Calculated properties

Formula; Symmetry; Case; Method; Result
SrIrZn; Imma; -; r²SCAN; resistivity times mean free path along worst axis 21.4 ×10⁻¹⁶ Ω m²
rhombohedral Pb₃Bi₂Te₆; R3̄m, #166; -; r2SCAN+rVV10+SOC; formation energy -0.30 eV per atom
monoclinic Tl₄PuS₄; C2/m, #12; -; r2SCAN+rVV10; site moments (Pu) 4.06 μB
Mg4Mo2O9; C2/c; -; r2SCAN+U; "effective density of valence states at 300 K 8.1e+20 per cm³; distance to the next valence band of its spin 0.00 eV; distance to the valence top of the other spin 1.91 eV"
tetragonal Cu₂BeSiS₄; I4̄2m, #121; -; r²SCAN; volume 16.6 Å³ per atom
monoclinic K₆AlP₃; P2₁/m, #11; -; r2SCAN+rVV10 shifted to the HSE06 gap; "calculated onset above band gap 0.52 eV; onset of direct absorption at 10 per μm 2.34 eV; direct absorption at 589 nm 3.6 per μm; efficiency of an ideal solar cell 0.5 μm thick by direct absorption 18.7 %"
tetragonal Zn₃Pb₂S₄Se; I4̄m2, #119; -; r²SCAN; volume 25.2 Å³ per atom
trigonal selenium; -; substitutional N dopant, in the growth that favours it most; r2SCAN+rVV10 with HSE06 band edges; formation energy with Fermi level in mid gap 3.37 eV
tetragonal RhPd₄Zn₅; P4/mmm, #123; -; MACE-MPA-0 (machine-learned potential); lowest optical phonon at the zone centre (negative if imaginary) 58.25 cm⁻¹
alpha-ZrI2; P21/m; Te on I's site, site 2e at 0.95 0.25 0.65; r2SCAN+rVV10 with HSE06 band edges; "zero phonon line (hole capture at charge -1) 0.48 eV; relaxation energy (hole capture at charge -1) 0.10 eV; mean phonon energy (hole capture at charge -1) 16 meV; lower bound on the Huang Rhys factor (hole capture at charge -1) 6.3; classical barrier to nonradiative capture (hole capture at charge -1) 0.37 eV; emission peak if radiative (hole capture at charge -1) 0.38 eV"
monoclinic Mn₂TiF₈; C2/m, #12; -; r2SCAN+U; "mean Bader basin volume (Mn) 10.0 Å³; mean Bader basin volume (Ti) 6.4 Å³; mean Bader basin volume (F) 13.3 Å³"
monoclinic Pt₂CrSe₆; C2/m, #12; at 600 K; r2SCAN+rVV10; "frequency below which heat is carried (50%) 50 cm-1; frequency below which heat is carried (90%) 94 cm-1"